Compound, Space group, System, Method, 0–0 transition energy for hole capture starting from charge state +1 [eV], Mean energy of the phonons coupled to hole capture by a centre of charge +1 [meV], Emission peak energy for radiative hole capture in charge state +1 [eV]
wurtzite AlN, P63mc, interstitial Cr, r²SCAN with HSE06 band edges, 2.91, 88, 2.17